First-principles data

## Zr2N2S (0001) on KTbS2 (0001)
r2SCAN+rVV10 results
work of interfacial separation: 0.273 J m-2
minimum distance across the interface d_min: 2.88 Å
interface dipole: 2.21 eV

## Sb (0001)/CuAl2-type Ta2Si (112) stack
r2SCAN+rVV10 results
work of separation (WoS): 1.28 J m-2
W_ad (capped at 2γ_metal): 0.60 J m-2
contact angle: 0 degrees
interface distance d_int: 1.90 Å

## Sb(0001) on ZnO(10−10) (wurtzite structure)
r2SCAN+rVV10 results
remark: this method failed a lab check: a work of adhesion's change between two substrates
work of separation (WoS): 0.570 J m-2
W_ad (capped at 2γ_metal): 0.575 J m-2
contact angle: 24.2 degrees

## P63/mmc Mg(10-10) on Pca21 ZrO2(100)
r2SCAN+rVV10 results
remark: this method failed a lab check: work of separation
work of interfacial separation: 1.17 J m-2

## Cu2HgGeS4 (001) on NdOBr (001)
r2SCAN+rVV10 results
work of interfacial separation: 0.37 J m-2
minimum distance across the interface d_min: 2.95 Å
interface dipole: 0.14 eV

## BL NbTe2Br2
r2SCAN+rVV10 results
remark: this method failed a lab check: work of separation
interlayer separation energy: 0.242 J m-2

## NiAl (110)/FeB-type TiSi (210) stack
r2SCAN+rVV10 results
work of separation (WoS): 3.00 J m-2
W_ad (capped at 2γ_metal): 3.00 J m-2
contact angle: 60 degrees
interface distance d_int: 1.74 Å

## WSe2 (0001) on SrNiF6 (11-20)
r2SCAN+rVV10 results
work of interfacial separation: 0.418 J m-2
minimum distance across the interface d_min: 2.87 Å
interface dipole: -2.28 eV

## Nb2O5 (100) on Ba3V2O8 (0001)
r2SCAN+rVV10 results
work of interfacial separation: 0.69 J m-2
minimum distance across the interface d_min: 2.03 Å
interface dipole: 2.45 eV

## NbSi2 (10-11) on Au (111)
r2SCAN+rVV10 results
work of interfacial separation: 2.65 J m-2
minimum distance across the interface d_min: 2.42 Å
interfacial contact potential: -0.682 eV

## Ti5Se4 (100) on PtGe2 (110)
r2SCAN+rVV10 results
work of interfacial separation: 1.00 J m-2
minimum distance across the interface d_min: 2.54 Å
interfacial contact potential: -1.05 eV

## P21/c As2S3(010) on I41/amd NbBO4(110)
r2SCAN+rVV10 results
work of interfacial separation: 0.277 J m-2
minimum distance across the interface d_min: 2.92 Å
interface dipole: 0.0266 eV

## MoP (10-11) on Ru (10-10)
r2SCAN+rVV10 results
work of interfacial separation: 5.47 J m-2
minimum distance across the interface d_min: 2.25 Å
interfacial contact potential: -0.454 eV

## Mg (10-10) on W2C (010)
r2SCAN+rVV10 results
work of interfacial separation: 3.24 J m-2
minimum distance across the interface d_min: 2.09 Å

## Mg (0001) on VB2 (10-11)
r2SCAN+rVV10 results
work of interfacial separation: 2.35 J m-2
minimum distance across the interface d_min: 2.32 Å
interfacial contact potential: -0.871 eV

## Pb (001)/C40-type TaSi2 (11−21) stack
r2SCAN+rVV10 results
work of separation (WoS): 1.40 J m-2
W_ad (capped at 2γ_metal): 0.93 J m-2
contact angle: 0 degrees
interface distance d_int: 2.33 Å

## Sb2Se3 (100) on cubic GeTe (100)
r2SCAN+rVV10 results
work of interfacial separation: 0.272 J m-2
minimum distance across the interface d_min: 2.98 Å
interface dipole: -0.0834 eV

## WSi2 (001) on MgO (100)
r2SCAN+rVV10 results
remark: this method failed a lab check: work of separation
work of interfacial separation: 0.769 J m-2

## PbTi3O7 (001) on BeS (111)B
r2SCAN+rVV10 results
work of interfacial separation: 1.23 J m-2
minimum distance across the interface d_min: 1.54 Å
interface dipole: -2.09 eV

## BiOBr (001) on Sm2O2Se (01-11)
r2SCAN+rVV10 results
work of interfacial separation: 0.380 J m-2
minimum distance across the interface d_min: 3.22 Å
interface dipole: -0.170 eV

## Ag (111)/B-type pentoxide-type Nb2O5 (111) stack
r2SCAN+rVV10 results
remark: this method failed a lab check: a work of adhesion's change between two substrates
work of separation (WoS): 0.62 J m-2
W_ad (capped at 2γ_metal): 0.62 J m-2
contact angle: 120 degrees

## Ti2AlC (0001) on CaCd2P2 (10-11)
r2SCAN+rVV10 results
remark: this method failed a lab check: work of separation
work of interfacial separation: 2.67 J m-2

## Al (110) on cubic GaN (110)
r2SCAN+rVV10 results
remark: this method failed a lab check: work of separation
work of interfacial separation: 2.18 J m-2

## PtSi (011) on Li (110)
r2SCAN+rVV10 results
work of interfacial separation: 2.28 J m-2
minimum distance across the interface d_min: 2.47 Å
interfacial contact potential: 1.75 eV